Simulation summary

| compound | space group | theory | result |
|---|---|---|---|
| hexagonal praseodymium bromide | P6₃/m | PET-OMat, quasi-harmonic to first order (on a structure that the potential relaxed and DFT didn't) | mean linear thermal expansion at 300 K by a learned potential 27.2 10⁻⁶/K; thermal expansion along a at 300 K by a learned potential 43.1 10⁻⁶/K; thermal expansion along b at 300 K by a learned potential 43.1 10⁻⁶/K; thermal expansion along c at 300 K by a learned potential -4.6 10⁻⁶/K |
| BaCu4S3 | Cmcm | a learned potential, quasi-harmonic to first order, on a structure that the potential relaxed and DFT didn't | mean linear thermal expansion at 300 K by a learned potential 17.1 10⁻⁶/K; mean Grüneisen parameter at 300 K by a learned potential 1.43; thermal pressure coefficient at 300 K by a learned potential 3.10 MPa/K; thermal expansion along a at 300 K by a learned potential 14.9 10⁻⁶/K; thermal expansion along b at 300 K by a learned potential 9.1 10⁻⁶/K; thermal expansion along c at 300 K by a learned potential 27.2 10⁻⁶/K |